orthorhombic vanadium iron silicide V$_{12}$FeSi$_{3}$ [No. 47] by r2SCAN meta-GGA => volume scaling exponent of the magnetic moment 8.68, bulk modulus (K) 197 GPa
trigonal sodium actinium iron hydride NaAcFeH$_{6}$ [No. 156] by r2SCAN meta-GGA => non-SOC r2SCAN band gap 1.26 eV
Sc4ZnGeC2 [P-6m2] by r2SCAN meta-GGA => μ$_{0M}$ 0.098 T, spin polarization at the Fermi level -1 %
Pt$_{3}$Sn (111)/scheelite-type CaWO$_{4}$ (001) by r²SCAN+rVV10 (remark: this method failed a lab check: a work of adhesion's change between two substrates) => work of separation 0.55 J m-2, work of adhesion W$_{ad}$ (at most 2γ_metal) 0.55 J m-2, Young contact angle θ$_{Y}$ 133 deg
triclinic C$_{16}$H$_{20}$CoMo$_{6}$N$_{6}$O$_{22}$ [No. 2] by r²SCAN+rVV10 => Bader volume averaged over Co sites 8.8 Å³, Bader volume averaged over Mo sites 9.2 Å³, Bader volume averaged over C sites 10.4 Å³, Bader volume averaged over O sites 15.2 Å³, Bader volume averaged over N sites 12.3 Å³, Bader volume averaged over H sites 4.1 Å³
rhombohedral scandium tantalum phosphide ScTaP$_{2}$ [No. 166] by DFT (PBEsol) => ΔE$_{f}$ -1.12 eV/atom
Zn$_{2}$SiO$_{4}$ phase III, sheared by +1.5% between the [001] and [010] axes by DD-RSH-CAM => calculated min. direct gap 7.085 eV; vs measured: unstrained Zn2SiO4 (willemite, R-3): band gap = 5.4 eV
tetragonal iron nickel antimonide FeNi$_{14}$Sb [No. 123] by r2SCAN meta-GGA => DOS at the Fermi level (SOC included) 1.19 per eV per atom
HgTe [F-43m], at 2 GPa by DFT (PBEsol) => lattice constant a 6.419 angstrom, theoretical density 8.243 g/cc, average nearest-neighbor distance 2.779 angstrom, shortest Hg–neighbor distance in the first coordination shell 2.779 angstrom, maximum distance from Hg to its first-shell neighbors 2.779 angstrom, ΔV/V -4.155 %; vs measured: HgTe (F-43m) at ambient pressure: density = 8.17 g/cm³; HgTe (zincblende, F-43m) at ambient pressure: a = 6.43 Å (298 K)
monoclinic silver zinc gallium sulfide AgZnGaS$_{3}$ [No. 8], Ga monovacancy by HSE06 hybrid DFT => (2−/3−) triple acceptor level above the valence band 1.55 eV, (2−/3−) triple acceptor level below the conduction band 0.39 eV
Mn3WO6 [R-3] by r²SCAN+U shifted to the HSE06 gap => direct optical absorption onset E$_{onset}$ at 1 μm⁻¹ 2.91 eV, calculated absorption onset relative to the band gap 0.20 eV, direct optical absorption onset E$_{onset}$ at 10 μm⁻¹ 3.12 eV, 589 nm absorption coefficient due to k-conserving transitions 0.00 per μm, ideal solar conversion efficiency of a 0.5 micron thick PV cell without phonon-assisted absorption 5.3 %
tetragonal NbZnAl$_{2}$ intermetallic [No. 123] by r2SCAN meta-GGA => B$_{0}$ 135 GPa
monoclinic IrCuGa$_{3}$ intermetallic [No. 12] by r2SCAN meta-GGA => unscreened free-electron (Drude) plasma energy 4.45 eV, smallest principal Drude plasma energy ħω_p 3.60 eV, lowest plasmon energy 15.27 eV, α$_{s}$ (opaque sample) 46 %, visible light transmittance of a 10 nm film 26 %, width of the hyperbolic frequency range 0.00 eV
BeP2N4 [I-42d] by r2SCAN meta-GGA => cell volume per atom 8.5 Å³/atom
beta-Ge$_{3}$N$_{4}$ [No. 176] by MACE-MPA-0 (a learned potential that was trained on PBE), at its own relaxed structure and not DFT's => ΔE$_{f}$ -0.05 eV/atom; vs measured: Ge3N4 (phase not stated): formation enthalpy = -65.27 kJ/mol (298 K)
Tl3Nd2DyS6 [C2/m] by r²SCAN+rVV10 shifted to the HSE06 gap (remark: 4f levels left out) => calculated absorption onset relative to the band gap 0.83 eV, direct optical absorption onset E$_{onset}$ at 10 μm⁻¹ 3.75 eV, 589 nm absorption coefficient due to k-conserving transitions 0.00 per μm, ideal solar conversion efficiency of a 0.5 micron thick PV cell without phonon-assisted absorption 3.1 %
monoclinic C$_{10}$H$_{24}$BrN$_{2}$NaO$_{5}$ [No. 5] by r²SCAN and r²SCAN+rVV10 => highest LO frequency of the IR-active modes 3475 cm⁻¹
monoclinic MgPdCu intermetallic [No. 8] by r2SCAN meta-GGA => occupation n_4d per Pd atom 9.6, normalized first moment of the occupied Pd 4d projected density of states about E$_{F}$ -3.23 eV, occupation n_3d per Cu atom 9.8, normalized first moment of the occupied Cu 3d projected density of states about E$_{F}$ -2.88 eV
ZnC4N2H4I2 [P21/m] by r²SCAN+SOC => electrical conductivity per relaxation time σ/τ of the undoped material in its most conductive direction at 900 K 0.00016 ×10¹⁸ per Ω m s, σ/τ (no doping, second principal direction, T = 900 K) 0.00015 ×10¹⁸ per Ω m s, undoped electrical conductivity over relaxation time along the third principal axis at 900 K 6.1e-05 ×10¹⁸ per Ω m s
Hf6NiGe2 [P-62m] by r2SCAN meta-GGA => cell volume per atom 18.9 Å³/atom
Ba3AlP3 [Cmce] by DD-r²SCANH with spin-orbit coupling => calculated bandgap energy 1.54 eV
orthorhombic barium hafnium fluoride BaHfF$_{6}$ [No. 67], CB electrons by r²SCAN+SOC => S (600 K, doping 1e+18 cm⁻³) -770 μV K⁻¹, S (600 K, doping 1e+19 cm⁻³) -572 μV K⁻¹, S (600 K, doping 1e+20 cm⁻³) -375 μV K⁻¹, S (600 K, doping 1e+21 cm⁻³) -188 μV K⁻¹
rhombohedral Sc$_{3}$MnNi$_{6}$Cu$_{6}$ intermetallic [No. 146] by r2SCAN meta-GGA => near-Fermi-level density of states (DOS, window half-width ≈ 0.4 eV) 0.499 states/eV per atom, spin polarization ratio near the Fermi energy -11.04 %, largest local magnetic moment (spin contribution) 3.848 Bohr magnetons, ΔE$_{mix}$ vs. R32 Sc$_{2}$Ni$_{3}$Cu$_{3}$ and R32 Mn$_{2}$Ni$_{3}$Cu$_{3}$ -4.374 meV per atom
rhombohedral magnesium hafnium nitride MgHfN$_{2}$ [No. 166], uniaxially strained by -1% along [0001] by HSE06 hybrid DFT => calculated min. direct gap 3.159 eV